First-principles data

formula	space group	case	method	remark	result
orthorhombic Zr3O3N2	Cmcm, orthorhombic	zirconium-site dysprosium, on the 4c site with fractional coordinates (0, 0.19, 0.25)	r2SCAN with HSE06 band edges	further charges may be stable	unpaired electron count excluding 4f shells at charge 0 1; unpaired electron count excluding 4f shells at charge -1 0.00
monoclinic Ba2WO3F4	Cc, monoclinic	barium-site promethium, 4a (0, 0.12, 0)	r2SCAN with HSE06 band edges	further charges may be stable	unpaired electron count excluding 4f shells at charge +1 0.00; unpaired electron count excluding 4f shells at charge 0 1
tetragonal cerium(IV) orthosilicate (CeSiO4)	I4_1/amd, tetragonal	cerium-site praseodymium	r2SCAN with HSE06 band edges	further charges may be stable	unpaired electron count excluding 4f shells at charge 0 1; unpaired electron count excluding 4f shells at charge -1 0.00